At the r2SCAN meta-GGA level, Ca3Pd4As4 in Pmmm shows a CIE 1976 lightness of 68, an a* value of -1, a color parameter b* of 0.00 and a C* value in CIELAB color space of 1.
At the r2SCAN meta-GGA level, Ag12GaAl3 in P4/mmm shows a CIE 1976 lightness of 91, an a* value of -1, a color parameter b* of 9 and a C* value in CIELAB color space of 9.
At the r2SCAN meta-GGA level, Na2Cu2S3 in C2/m shows a CIE 1976 lightness of 46, an a* value of 5, a color parameter b* of 5 and a C* value in CIELAB color space of 7.
At the r2SCAN meta-GGA level, La2Pd3As in Fmmm shows a CIE 1976 lightness of 74, an a* value of 0.00, a color parameter b* of 1 and a C* value in CIELAB color space of 1.
According to r2SCAN meta-GGA, HfNb3 in Immm has a CIE 1976 lightness of 78, an a* value of 5, a color parameter b* of 3 and a C* value in CIELAB color space of 6.
According to r2SCAN meta-GGA, La3PtIn in C2/m has a CIE 1976 lightness of 80, an a* value of 0.00, a color parameter b* of 7 and a C* value in CIELAB color space of 7.
At the r2SCAN meta-GGA level, Cu2TiAl in Fm-3m shows a CIE 1976 lightness of 68, an a* value of 6, a color parameter b* of 4 and a C* value in CIELAB color space of 7.
At the r2SCAN meta-GGA level, Sc5PdAg4 in P4/mmm shows a CIE 1976 lightness of 66, an a* value of 10, a color parameter b* of 3 and a C* value in CIELAB color space of 11.
At the r2SCAN meta-GGA level, SmRu4Sn6 in I-42m shows a CIE 1976 lightness of 74, an a* value of -1, a color parameter b* of -4 and a C* value in CIELAB color space of 4.
At the r2SCAN meta-GGA level, Ba2Au4In3Ga in P-4m2 shows a CIE 1976 lightness of 86, an a* value of 1, a color parameter b* of 4 and a C* value in CIELAB color space of 4.
At the r2SCAN meta-GGA level, Zr5Sn3Se in P63/mcm shows a CIE 1976 lightness of 73, an a* value of 4, a color parameter b* of 1 and a C* value in CIELAB color space of 4.
At the r2SCAN meta-GGA level, Mg4Ni5Bi4 in R3m shows a CIE 1976 lightness of 71, an a* value of -3, a color parameter b* of -10 and a C* value in CIELAB color space of 11.
At the r2SCAN meta-GGA level, CaNiSn2 in Cmcm shows a CIE 1976 lightness of 76, an a* value of 3, a color parameter b* of -2 and a C* value in CIELAB color space of 3.
According to r2SCAN+rVV10, SnSbAs in Imm2 has a CIE 1976 lightness of 88, an a* value of 1, a color parameter b* of -1 and a C* value in CIELAB color space of 2.
According to r2SCAN meta-GGA, In2Al in I4/mcm has a CIE 1976 lightness of 96, an a* value of 0.00, a color parameter b* of 0.00 and a C* value in CIELAB color space of 0.00.
According to r2SCAN meta-GGA, Sr2CuAuAs2 in P-6m2 has a CIE 1976 lightness of 74, an a* value of -4, a color parameter b* of 0.00 and a C* value in CIELAB color space of 4.
At the r2SCAN meta-GGA level, YHf2Ir2 in I4/mmm shows a CIE 1976 lightness of 73, an a* value of 2, a color parameter b* of 7 and a C* value in CIELAB color space of 7.
At the r2SCAN meta-GGA level, Sc2Pt9Bi in P4/mmm shows a CIE 1976 lightness of 81, an a* value of 0.00, a color parameter b* of -2 and a C* value in CIELAB color space of 2.
According to r2SCAN meta-GGA, Hf4ZnGa3 in Pmm2 has a CIE 1976 lightness of 71, an a* value of 5, a color parameter b* of 11 and a C* value in CIELAB color space of 12.
According to r2SCAN meta-GGA, Y4RuRh in I41/amd has a CIE 1976 lightness of 72, an a* value of 4, a color parameter b* of -4 and a C* value in CIELAB color space of 6.
At the r2SCAN meta-GGA level, Pd3Pt4Zn in C2/m shows a CIE 1976 lightness of 87, an a* value of 0.00, a color parameter b* of 5 and a C* value in CIELAB color space of 5.
According to r2SCAN meta-GGA, La3Pd7Ga4 in C2/m has a CIE 1976 lightness of 76, an a* value of 0.00, a color parameter b* of 1 and a C* value in CIELAB color space of 1.
According to r2SCAN meta-GGA, La2MoC2 in P42/mnm has a CIE 1976 lightness of 76, an a* value of 0.00, a color parameter b* of 4 and a C* value in CIELAB color space of 5.
According to r2SCAN meta-GGA, IrTeSe2 in P1 has a CIE 1976 lightness of 73, an a* value of -1, a color parameter b* of 1 and a C* value in CIELAB color space of 2.